First-principles data

interface of strontium titanate with NaTa$_{0.25}$Nb$_{0.75}$O$_3$ (substrate: SrTiO$_3$(001)) | a dielectric-dependent hybrid with spin–orbit coupling (remark: this method failed a lab check: barrier for electrons) | conduction band offset ΔE$_c$ (positive if lower in the first layer) -0.263 eV
Al0.375Ga0.625N/In0.1875Al0.5Ga0.3125N on GaN(0001) | HSE06 with spin–orbit coupling | conduction band offset ΔE$_c$ (positive if lower in the first layer) -0.408 eV | computed E$_g$(first layer) 3.881 eV | computed E$_g$(second layer) 3.369 eV
interface of strontium hafnate with potassium tantalate (substrate: SrHfO$_3$(001)) | a dielectric-dependent hybrid with spin–orbit coupling (remark: this method failed a lab check: barrier for electrons) | conduction band offset ΔE$_c$ (positive if lower in the first layer) -2.356 eV
interface of AlAsSb (93.75% Sb) with AlGaSb (81.25% Al) (substrate: GaSb(001)) | HSE06 with spin–orbit coupling | conduction band offset ΔE$_c$ (positive if lower in the first layer) -0.00253 eV | valence band offset ΔE$_v$ (positive if lower in the second layer) -0.128 eV | computed E$_g$(first layer) 1.50 eV | computed E$_g$(second layer) 1.37 eV